DFT results

PbZn3S4 in P-43m, cubic was studied in HLE17, where its electron effective mass m* equals 0.37 m0.

Mn5Ga6 in C2/m, monoclinic was studied in r2SCAN meta-GGA, where its volume equals 15 A^3/atom.

TaVRuAl in F-43m, cubic was studied in r2SCAN meta-GGA, where its number of 5d electrons per tantalum atom in filled states equals 3.9, its occupied Ta 5d band center relative to the Fermi level equals -2.98 eV, its number of 3d electrons per vanadium atom in filled states equals 3.9, its occupied V 3d band center relative to the Fermi level equals -2.04 eV, its number of 4d electrons per ruthenium atom in filled states equals 7.4 and its occupied Ru 4d band center relative to the Fermi level equals -3.07 eV.

Tl2TeS8 in P-1, triclinic was studied in r2SCAN+rVV10 shifted to the HSE06 gap, where its theoretical offset of the absorption onset above the band gap equals 0.12 eV, its direct-transition absorption onset at α = 10 × 10⁴ cm⁻¹ equals 2.59 eV, its direct contribution to the absorption coefficient at 589 nm equals 1.6 per μm and its ideal solar cell efficiency for a 0.5 μm thick absorber with direct absorption only equals 20.3 %.